Calculated properties

Task: estimate the r²SCAN + spin-orbit coupling result for hexagonal ZnCr4C2As (P-6m2).
Answer: local orbital moment on As for spin quantisation along the a axis 0.001 μ_B

Q: What does r²SCAN + spin-orbit coupling give for K2InCrF6 (Pmmn)?
A: The local orbital moment on Cr for spin quantisation along the c axis is -0.026 μ_B and the Cr orbital moment for magnetization along the b axis is -0.026 μ_B.

Task: estimate the r²SCAN + spin-orbit coupling result for tetragonal CrCu2Te4 (P-42m).
Answer: local orbital moment on Cr for spin quantisation along the c axis -0.025 μ_B and local orbital moment on Cr for spin quantisation along the a axis -0.016 μ_B

Task: estimate the r²SCAN + spin-orbit coupling result for tetragonal GaCrCo2 (P4/mmm).
Answer: local orbital moment on Co for spin quantisation along the c axis 0.027 μ_B